formula, symmetry, theory, result
Cd2GeAs4, #62, r2SCAN, shortest Ge–As distance 2.43 Å; dNN(As–As) 2.44 Å; shortest Cd–As distance 2.69 Å
Sr3Ag2In, #123, r2SCAN, unscreened Drude ħω_p 4.48 eV; smallest eigenvalue of the unscreened plasma frequency tensor 3.52 eV; lowest plasmon frequency 7.11 eV; plasmonic figure of merit −ε′/ε″ at 633 nm 0.15; solar absorptivity of the opaque material 37 %; light transmittance τv of a 10 nm layer 39 %
HfNiP, #194, r2SCAN, imaginary part of the dielectric constant due to interband transitions at 0.5 eV 43; imaginary part of the dielectric constant due to interband transitions at 0.75 eV 20; imaginary part of the dielectric constant due to interband transitions at 1 eV 14; imaginary part of the dielectric constant due to interband transitions at 1.25 eV 16; imaginary part of the dielectric constant due to interband transitions at 1.5 eV 16; imaginary part of the dielectric constant due to interband transitions at 2 eV 13
CsRbNpCl6, #163, r2SCAN+rVV10 shifted to the HSE06 gap, "photon energy at which the direct absorption coefficient reaches 1 μm⁻¹ 3.66 eV; theoretical absorption edge offset above Eg 0.05 eV; photon energy at which the direct absorption coefficient reaches 10 μm⁻¹ 5.62 eV; linear absorption coefficient (direct transitions, 589 nm) 0.00 per μm; ideal PCE at 0.5 μm absorber thickness (direct transitions only) 0.4 %"